tetragonal ZnCd2HgS4 (space group P-42m, No. 111); HSE06; cell volume: 192.8 Å³; number of atoms in the cell: 8
monoclinic CoTi7O16 (space group P2_1/m, No. 11); r²SCAN; volume of the unit cell (48 atoms): 536.2 Å³
rhombohedral K4CdP2 (space group R-3m, No. 166); PBE; unit cell volume (hexagonal axes): 774.7 Å³; number of atoms in the cell: 21
cubic TiPdNiAl (space group F-43m, No. 216); PBEsol; cell volume (16 atoms): 218.1 Å³